Within r2SCAN+D4, a two-dimensional crystal of S2Si is found to have an ionization potential of 6.72 eV.
Within r2SCAN+D4, BiZr(010) (space group Cmcm) is found to have a work function of 4.33 eV.
Ba2CuF14Sb2Zn (space group C2/c) was studied in r²SCAN, where its energy above hull equals 67 meV/atom, its cohesive energy equals 4.23 eV/atom, its density equals 4.97 g/cm³ and its formation energy with spin-orbit coupling equals -2.884 eV/atom.
Within r²SCAN, AuPd3 (space group I4/mmm) is found to have an interband ε2 (0.5 eV) of 157, an interband ε2 (0.75 eV) of 66, an interband ε2 (1 eV) of 44, an interband ε2 (1.25 eV) of 34, an interband ε2 (1.5 eV) of 27 and an interband ε2 (2 eV) of 17.
Within r2SCAN with spin–orbit coupling, valence-band holes in HgMgSe4Zn2 (space group I-42m) is found to have a Seebeck coefficient at 300 K (doping 1e+18 per cm³) of 500 μV/K, a Seebeck coefficient at 300 K (doping 1e+19 per cm³) of 311 μV/K, a Seebeck coefficient at 300 K (doping 1e+20 per cm³) of 153 μV/K and a Seebeck coefficient at 300 K (doping 1e+21 per cm³) of 54 μV/K.
GeLi2O3 (space group Cmc21) was studied in r2SCAN with spin–orbit coupling, where its valence spin splitting equals 0.00 meV and its conduction spin splitting equals 0.00 meV.
Within MACE-MPA-0 (machine-learned potential), Cr4Mo2V3 (space group P-3m1) is found to have a bulk modulus of 265 GPa.
Within r²SCAN, CuGaTe2 (space group I4/mcm) is found to have a density of 6.499 g/cm³, a mean distance to the nearest neighbour of 2.798 Å, a lattice constant a of 7.757 Å, a lattice constant c of 6.598 Å and a mean distance from the Cu site to its 10 nearest neighbours of 3.277 Å. As measured, CuGaTe2 (chalcopyrite, I-42d) has a density of 5.95 g/cm³ (298 K).
Within r2SCAN+U, O7P2V (space group C2/c) is found to have a density of 3.09 g/cm³ and an energy above competing phases of 20 meV/atom.
Fe3Si (space group I4/mmm) was studied in r²SCAN, where its plasma frequency equals 3.86 eV, its rms Fermi velocity equals 4.06 ×10⁵ m/s, its resistivity times mean free path equals 15.1 ×10⁻¹⁶ Ω m², its lowest plasma frequency equals 3.19 eV, its highest plasma frequency equals 4.16 eV and its resistivity times mean free path along best axis equals 13.2 ×10⁻¹⁶ Ω m².
CGa2Ta3 (space group P4132) was studied in r²SCAN, where its volume equals 14.5 Å³ per atom.
Within r2SCAN+rVV10, MoW5 (space group Cmmm) is found to have an energy above competing phases of 2 meV/atom, a cohesive energy of 8.00 eV/atom and a states at Fermi level of 0.42 per eV per atom.
CuLaLu2 (space group P4mm) was studied in HSE12s, where its lowest optical phonon at the zone centre (negative if imaginary) equals 60.53 cm⁻¹.
Al2LaPt3 (space group Cmcm) was studied in r²SCAN, where its field gradient Vzz (La) equals 5.06 ×10²¹ V/m², its field gradient's asymmetry (La) equals 0.01, its quadrupole coupling size (La) equals 25.2 MHz, its highest NQR line (La) equals 5.40 MHz, its field gradient Vzz (Al) equals 1.74 ×10²¹ V/m² and its field gradient's asymmetry (Al) equals 0.66.
a-Si0.55Y0.4B0.05OxNy (N/(N+O) = 0.43) was studied in r2SCAN+rVV10 (remark: a learned potential made the glass), where its harmonic heat capacity (100 K) equals 0.200 J/(g K), its harmonic heat capacity (150 K) equals 0.312 J/(g K), its harmonic heat capacity (200 K) equals 0.405 J/(g K), its harmonic heat capacity (250 K) equals 0.481 J/(g K), its harmonic heat capacity (300 K) equals 0.542 J/(g K) and its harmonic heat capacity (400 K) equals 0.630 J/(g K).
Within r²SCAN, Ca2CuO3 (space group Immm) is found to have an elastic constant (C11) of 192 GPa, an elastic constant (C12) of 38.9 GPa, an elastic constant (C13) of 49.7 GPa, an elastic constant (C22) of 282 GPa, an elastic constant (C23) of 123 GPa and an elastic constant (C33) of 275 GPa.
Within r2SCAN+rVV10, C30H28B2N2O4 (space group P-1) is found to have a quadrupole coupling size (N) of 1.52 MHz and a highest NQR line (N) of 1.43 MHz.
Within r2SCAN+rVV10 with HSE06 band edges, I41/a barium tungstate (001)/I-42m silver zinc tin sulfide (001) is found to have a valence offset (film less substrate) of -2.98 eV and a conduction offset (film less substrate) of 1.91 eV.
B6Ba2FNa3O12 (space group P63/m) was studied in r²SCAN, where its rms displacement at 298 K (Na, c) equals 0.122 Å, its rms displacement at 298 K (Na, perpendicular to c) equals 0.125 Å, its rms displacement at 298 K (Ba, c) equals 0.102 Å, its rms displacement at 298 K (Ba, perpendicular to c) equals 0.103 Å, its rms displacement at 298 K (B, c) equals 0.111 Å and its rms displacement at 298 K (B, perpendicular to c) equals 0.095 Å.
Within r²SCAN, NiAs-type CoSe(0001) (top layer half a layer of Se, then Co) is found to have an outer atoms move out from slab middle (Se) of 0.00 Å.
Within HSE06, BBaMnO4(100) (space group Pnma) (top layer half a layer of O, then B, from the bulk band edges) is found to have a surface ionization energy of 6.39 eV.
Within r²SCAN, Au6Hf2Pt (space group C2/m) is found to have an interband ε2 (3 eV) of 15 and an interband ε2 (5 eV) of 9.0.
Within r2SCAN+rVV10, LaO15Sr4Ti5 (space group C2/m) is found to have a bulk modulus of 196 GPa.
Within r²SCAN, Cu2S3SiTeZn (space group Cm) (temp. 600 K) is found to have a lattice thermal conductivity (a) of 3.0 W/(m K), a lattice thermal conductivity (b) of 2.4 W/(m K) and a lattice thermal conductivity (c) of 2.7 W/(m K).